Within HSE06, Au$_{5}$Zn$_{4}$Bi (P4/mmm, No. 123) is found to have a computed E$_{g}$ (with SOC) of 0.00 eV.

Within r²SCAN, Pt$_{9}$Ga$_{2}$Sn (P4/mmm, No. 123) is found to have a computed E$_{g}$ (with SOC) of 0.00 eV.

Within r²SCAN, SrAu$_{3}$ (Pnma, No. 62) is found to have a computed E$_{g}$ (with SOC) of 0.00 eV.

Within HSE06, As$_{8}$Te$_{9}$ (R$\bar{3}$m, No. 166) is found to have a computed E$_{g}$ (with SOC) of 0.00 eV.

Ba$_{2}$SrPt (Cmmm, No. 65) was studied in r2SCAN+rVV10, where its computed E$_{g}$ (with SOC) equals 0.00 eV.

Sc$_{4}$GeTe$_{2}$S (P2/m, No. 10) was studied in r²SCAN, where its computed E$_{g}$ (with SOC) equals 0.00 eV.

Li$_{2}$UZr$_{2}$S$_{6}$ (C2/m, No. 12) was studied in r²SCAN, where its computed E$_{g}$ (with SOC) equals 0.00 eV.

A random mixed crystal of CdGeAs$_{1.5}$P$_{0.5}$ (I$\bar{4}$2d, No. 122) was studied in HSE06, where its computed E$_{g}$ (with SOC) equals 0.77 eV and its computed band-gap bowing equals 0.13 eV.

SrCa$_{2}$SnO (P4/mmm, No. 123) was studied in HSE06, where its computed E$_{g}$ (with SOC) equals 0.00 eV.

Ca$_{2}$Cu$_{4}$AuAs$_{3}$ (P$\bar{4}$m2, No. 115) was studied in HSE06, where its computed E$_{g}$ (with SOC) equals 0.00 eV.

SrRh$_{3}$Sn$_{2}$ (P6/mmm, No. 191) was studied in r²SCAN, where its computed E$_{g}$ (with SOC) equals 0.00 eV.

Eu2AsI (R-3m) was studied in r2SCAN+rVV10, where its computed E$_{g}$ (with SOC) equals 0.00 eV.